According to r²SCAN shifted to the HSE06 gap, Sr2CaOsO6 (P21/c) has a refractive index at 589 nm at 7° to the c axis of 0.51, an index of refraction along b at a wavelength of 589 nm of 1.49 and a RI at 589 nm (almost normal to the bc plane) of 3.51.